formula & space group & case & method & remark & result & measured \\
\hline
Sr3Mn2NbO9 & P-3m1 & - & r²SCAN+U & - & elastic constant C$_{11}$ 316 GPa; elastic constant C$_{12}$ 102 GPa; elastic constant C$_{13}$ 101 GPa; elastic constant C$_{33}$ 317 GPa; elastic constant C$_{44}$ 106 GPa; elastic constant C$_{14}$ 2.1 GPa & - \\
trigonal CsKThBr$_{6}$ & P$\bar{3}$1c & - & r²SCAN+rVV10 & - & shortest Th–Br distance 2.85 Å; shortest K–Br distance 3.26 Å; shortest Cs–Br distance 3.56 Å & - \\
hexagonal V$_{4}$GaSiC$_{2}$ & P$\bar{6}$m2 & - & r2SCAN meta-GGA & - & Fermi-level density of states 0.41 per eV per atom & - \\
trigonal CsLiPtBr$_{6}$ & P312 & - & r²SCAN+rVV10 & - & m$_{e}$* in the ab plane 5.0 m0; electron effective mass along the c axis 6.0 m0 & - \\
YHf3N4 & R-3m & (01-15) surface & r2SCAN meta-GGA & - & surface energy γ 1.86 J/m^2 & - \\
monoclinic PbNi$_{3}$(P$_{2}$O$_{7}$)$_{2}$ & P2$_{1}$/c & - & r²SCAN+U & - & largest spin magnetic moment in an atom-centered sphere 1.74 μB; mean spin-splitting energy over the uppermost 1 eV of the occupied bands 0.016 eV; avg. spin splitting (CBM to CBM + 1 eV) 0.007 eV; altermagnetic stabilisation energy, min E$_{other}$ − min E$_{AM}$ 0.7 meV per magnetic atom & - \\
tetragonal TiFeZn & I4mm & - & r2SCAN meta-GGA & - & average local spin moment of iron inside atom-centered spheres 2.33 μB & - \\
TlBiCl4 & C2/c & - & r²SCAN shifted to the HSE06 gap + SOC & - & E$_{onset}$ (direct absorption, α = 1/μm) 3.46 eV; computed onset energy in excess of the band gap E$_{g}$ 0.22 eV; E$_{onset}$ (direct absorption, α = 10/μm) 3.51 eV; α at 589 nm (direct transitions only) 0.00 per μm; ideal solar cell efficiency for a 0.5 μm thick absorber with direct absorption only 1.3 % & - \\
monoclinic Hf$_{2}$Fe$_{7}$ & C2/m & - & r2SCAN meta-GGA & - & modulus of rigidity 72 GPa & - \\
monoclinic Ge$_{2}$Si & P2/m & (001) face, 9.7 Å film, hydrogen-capped & DFT (PBEsol) & - & E$_{vac}$ − E$_{VBM}$ 4.60 eV & - \\
monoclinic Au$_{4}$GaGe & P2/m & - & r2SCAN meta-GGA & - & ħω_p 6.38 eV; RMS Fermi velocity 9.79 ×10⁵ m/s; bulk resistivity × electron mean free path 12.5 ×10⁻¹⁶ Ω m²; lowest plasma frequency ω$_{p}$ 5.81 eV; maximum plasma frequency 6.69 eV; product of bulk resistivity and mean free path (ρ$_{0λ}$) along the optimal axis 11.2 ×10⁻¹⁶ Ω m² & - \\
rhombohedral CaBi$_{2}$HfO$_{6}$ & R3 & Cr$_\text{Hf}$ & r²SCAN with HSE06 band edges & further charges may be stable & zero-phonon line (ZPL) for electron capture at q = 0 2.69 eV; Franck-Condon shift d$_{FC}$ for capture of an electron by a center of charge 0 1.15 eV; average phonon energy for electron capture in charge state 0 64 meV; lower bound on the electron–phonon coupling strength (Huang–Rhys S) for electron capture at defect charge 0 18.0; classical barrier for nonradiative electron capture in the 0 charge state 0.52 eV; photoluminescence peak energy for radiative recombination of a conduction-band electron with the defect in charge state 0 1.54 eV & - \\
HgZnSe2 & Pna21 & Li on Hg's site, in the growth that favours it most & r²SCAN+rVV10 with HSE06 band edges & - & defect formation energy at mid-gap 0.18 eV & - \\
tetragonal Ta$_{4}$Nb$_{5}$Au & P4/mmm & - & r2SCAN meta-GGA & - & worst-axis ρ$_{0λ}$ 12.5 ×10⁻¹⁶ Ω m² & - \\
orthorhombic magnesium sulfate & Cmcm & V$_\text{Mg}$ & r²SCAN with HSE06 band edges & further charges may be stable & PL FWHM (300 K, electron capture, initial charge -1) 1.00 eV & - \\
omega-hafnium & - & - & PBEsol + SOC & - & ħω_p,a 3.9 eV; ħω_p,c 3.5 eV & - \\
orthorhombic benzene (C$_{6}$H$_{6}$) & - & - & r²SCAN+rVV10 shifted to the HSE06 gap & - & E$_{onset}$ (direct absorption, α = 1/μm) 5.53 eV; computed onset energy in excess of the band gap E$_{g}$ 0.16 eV; E$_{onset}$ (direct absorption, α = 10/μm) 5.61 eV; α at 589 nm (direct transitions only) 0.00 per μm; ideal solar cell efficiency for a 0.5 μm thick absorber with direct absorption only 0.0 % & - \\
trigonal KMnVF$_{6}$ & P312 & (11$\bar{2}$0) face, 10.9 Å film & r²SCAN+rVV10 & - & maximum local spin moment 4.398 μB & - \\
tetragonal Cs$_{3}$Re$_{2}$OF$_{10}$ & I4/mmm & - & r2SCAN meta-GGA & - & net magnetization 0.00 μ_B/atom & - \\
rhombohedral Ba$_{2}$NiAu$_{6}$Ge & R$\bar{3}$m & - & r2SCAN meta-GGA & - & unscreened Drude plasma energy 3.96 eV; minimum Drude plasma frequency over polarization directions 3.58 eV; ħω of the lowest plasmon 9.72 eV; plasmonic figure of merit −ε′/ε″ at 633 nm 0.09; α$_{s}$ (opaque sample) 47 %; luminous transmittance of a 10 nm thick film 36 % & - \\
orthorhombic BaZnOSe & Cmcm & conduction electrons & r²SCAN + SOC & - & thermoelectric power (TEP) at 300 K with doping of 1e+18 per cubic centimetre -376 μV/K; thermoelectric power (TEP) at 300 K with doping of 1e+19 per cubic centimetre -203 μV/K; thermoelectric power (TEP) at 300 K with doping of 1e+20 per cubic centimetre -77 μV/K & - \\
FrNiCl3 & P63/mmc & - & r²SCAN+U+rVV10 & - & mean local plus induced spin moment per Ni atom 2 μB & - \\
tetragonal YCoC & P4$_{2}$/mmc & at 300 K & r2SCAN meta-GGA & - & median velocity of phonons carrying heat along the best-conducting direction 2.5 km/s; median relaxation time of heat-carrying phonons along the highest-κ direction 20 ps & - \\
tetragonal LiYCr$_{2}$O$_{8}$ & I$\bar{4}$m2 & - & HSE06 hybrid DFT & - & computed E$_{gap}$ 3.45 eV & - \\
monoclinic MoF$_{6}$·H$_{2}$O & Cm & - & r²SCAN+rVV10 & - & net magnetization 0.00 μ_B/atom & - \\
monoclinic Sr$_{2}$Pt$_{2}$Sn & C2/c & - & r2SCAN meta-GGA & - & unscreened Drude plasma energy 2.91 eV; minimum Drude plasma frequency over polarization directions 2.23 eV; ħω of the lowest plasmon 11.44 eV; plasmonic figure of merit −ε′/ε″ at 633 nm 0.01; α$_{s}$ (opaque sample) 48 %; luminous transmittance of a 10 nm thick film 31 % & - \\
triclinic CaPO$_{3}$F·2H$_{2}$O & P$\bar{1}$ & conduction electrons & r²SCAN + SOC & - & thermoelectric power (TEP) at 900 K with doping of 1e+18 per cubic centimetre -555 μV/K; thermoelectric power (TEP) at 900 K with doping of 1e+19 per cubic centimetre -358 μV/K; thermoelectric power (TEP) at 900 K with doping of 1e+20 per cubic centimetre -173 μV/K & - \\
hexagonal zinc telluride & P6$_{3}$mc & -1.5% biaxial strain in the (11-20) plane & r2SCAN meta-GGA & - & electron effective mass m* 0.20 m0 & unstrained ZnTe (F-43m): electron mass 0.12 m_e (weighted average over directions) \\
hexagonal U$_{8}$VMo$_{2}$Tc & P6mm & - & r²SCAN+rVV10 & - & net magnetization 0.00 μ_B/atom & - \\
NiCo3Se8 & C2/m & - & r²SCAN+rVV10 & - & Fermi-level density of states 0.53 per eV per atom & - \\
hexagonal NbFeB & P$\bar{6}$2m & - & r2SCAN meta-GGA & - & modulus of rigidity 169 GPa; E 410 GPa & - \\
orthorhombic MgIn$_{2}$GeN$_{4}$ & Pmm2 & on the lattice of MgIn2SnN4 & BLYP & - & near-Fermi-level density of states (DOS, window half-width ≈ 0.2 eV) 0.091 states/eV per atom & - \\